Simulation summary

WC predicts that BaO6SrTiV (No. 47) (remark: doubtful: the smearing may have much effect on the result; another spin order may be lower) has a net moment of 0.91 μB per formula unit.